Compound & Symmetry & Method & Calculated band gap [eV] \\
\hline
AuGaSnSe4 & I-4 & DFT (LDA) & 0.36 \\
CuCaCsBr4 & P21/m, monoclinic & r²SCAN+rVV10 & 2.95 \\